Simulation summary

Compound; Space group; System; Theory; Remark; Result
α-quartz SiO2; P3221; C on Si's site next to interstitial Na; PBE0; "the host may rearrange around C_Si–Na_i(-1); the host may rearrange around C_Si–Na_i(-2); some electrons of C_Si–Na_i(-2) may be the host's own; C_Si–Na_i can rearrange into a lower defect"; E(2-/-) - E_VBM 7.74 eV
ordered Sr0.5Ca0.5O2; No. 5; -; DFT (r2SCAN); -; incompressibility 87 GPa
Ba-Pd-In compound BaPd2In2; No. 12; -; DFT (r2SCAN); -; "orbital-resolved DOS at EF for Ba 5d (eV⁻¹ per Ba atom) 0.45; orbital-resolved DOS at EF for Pd 4d (eV⁻¹ per Pd atom) 0.22; orbital-resolved DOS at EF for In 5s (eV⁻¹ per In atom) 0.074; orbital-resolved DOS at EF for In 5p (eV⁻¹ per In atom) 0.60"
AgAuIn2O4 (silver gold indium oxide); No. 187; conduction electrons; r2SCAN + spin-orbit coupling; The undoped crystal's own electrons and holes change the coefficient by 10 μV/K or more up to 10²⁰ per cm³ at 300 K, up to 10²⁰ at 600 K and up to 10²⁰ at 900 K, and the second set's often at heavier doping and lower temperature too. Those values, of which some even have their sign reversed, hang on the overlap, and on giving electrons and holes the same relaxation time. r2SCAN can close a real gap. HSE06 gives these bands a gap of 0.59 eV; "S at carrier concentration 1e+18 cm⁻³ and T = 900 K 23 μV/K; S at carrier concentration 1e+19 cm⁻³ and T = 900 K 20 μV/K"
ordered CuAlSe0.5S1.5; No. 5; Nd at the Cu position, at the defect's most favorable μ limit; r2SCAN with HSE06 band edges; -; "ΔEf(q = +2) with the Fermi energy at the VBM 0.67 eV; ΔEf(q = +1) with the Fermi energy at the VBM 2.24 eV; ΔEf(q = 0) with the Fermi energy at the VBM 4.20 eV; ΔEf(q = -1) with the Fermi energy at the VBM 6.97 eV; ΔEf(q = -2) with the Fermi energy at the VBM 9.88 eV; ΔEf(q = -3) with the Fermi energy at the VBM 13.17 eV"
AlCsAsH; No. 156; -; HISS; doubtful; electron effective mass 0.42 m_0
Rh-Pt-Cu compound Rh4Pt3Cu; No. 12; -; DFT (r2SCAN); -; electronic density of states at the Fermi level N(EF) 1.22 per eV per atom
AgAuZnGeTe4; I-4; 1 + 1 superlattice; DFT (PBEsol); -; heat of formation -0.11 eV/atom
AgBr3 (silver bromide); No. 166; -; PET-OMAD-S (machine-learned potential); -; lowest optical phonon frequency at Γ (imaginary shown as negative) 44.16 cm^-1
Ta-Ru compound Ta2Ru; No. 139; (110) surface plane; DFT (r2SCAN); -; E_vac − EF 4.49 eV
Ti2FeNiRh2Al2; P-4m2; -; DFT (r2SCAN); -; electronic density of states at the Fermi level N(EF) 0.47 per eV per atom
Ca2Rh2Bi; C2/c; -; DFT (r2SCAN); -; heat of formation -0.60 eV/atom
Zr-Fe-Ga compound ZrFe2Ga; No. 225; -; DFT (PBEsol); -; net spin moment 0.22 μB per atom
Gd6OsO12 (gadolinium osmium oxide); No. 148; osmium-189 Mössbauer spectra; DFT (r2SCAN); -; Os isomer shift relative to a ¹⁸⁹Ir source -0.91 mm/s
Fm-3m Xe (111)/C2/c Ta2O5 (100) heterostructure; -; -; r2SCAN+rVV10 with HSE06 band edges; -; "ΔEv (Xe relative to Ta2O5) 0.84 eV; ΔEc (Xe relative to Ta2O5) 3.12 eV"
InSnSe3 (indium tin selenide); No. 162; tin-119 Mössbauer spectra; r2SCAN+rVV10; -; "chemical isomer shift of tin relative to SnO2 or CaSnO3 1.77 mm/s; QS(Sn) 0.91 mm/s; electric field gradient Vzz at Sn -10.9 ×10²¹ V/m²; EFG asymmetry (Sn) 0.00"
Ca2Pd3ZnGe4 (calcium palladium zinc germanide); No. 115; -; DFT (r2SCAN); -; "C11 129 GPa; C12 54.3 GPa; C13 86.7 GPa; C33 135 GPa; C44 30.0 GPa; C66 21.3 GPa"
Ta-Ru-Rh-In compound TaRuRhIn; No. 216; -; DFT (r2SCAN); -; calculated band gap 0.00 eV
ordered Hf0.5Ti0.5SnC2; No. 156; -; DFT (PBEsol); doubtful; static dielectric constant κ 18.7
Co2NiIr2; P-1; -; r2SCAN + spin-orbit coupling; -; "magnetic anisotropy energy density 6.30 MJ/m³; magnetocrystalline energy 0.81 meV per magnetic atom; anisotropy field 15 T; hardness parameter κ 2.72; upper limit of the energy product 213 kJ/m³; spin magnetization 1.03 T"
K3HCl2; Immm; -; r2SCAN+rVV10; -; "shortest K–H bond length 2.90 Å; shortest K–Cl bond length 3.06 Å"
olivine-type CaYGaO4; Pnma; holes; r2SCAN + spin-orbit coupling; -; "maximum power factor per unit relaxation time (PF/τ) at 300 K 17 ×10¹⁰ W/(m K² s); maximum power factor per unit relaxation time (PF/τ) at 600 K 23 ×10¹⁰ W/(m K² s); maximum power factor per unit relaxation time (PF/τ) at 900 K 23 ×10¹⁰ W/(m K² s)"
ordered Hg0.25Zn0.75Se0.5Te0.5; No. 156; [11-20] axis strained by +3%, remaining dimensions unchanged; DFT (PBEsol); -; lowest optical phonon frequency at Γ (imaginary shown as negative) 22.66 cm^-1
OsNaSiO5; No. 15; -; hybrid DFT (HSE06); -; heat of formation -1.90 eV/atom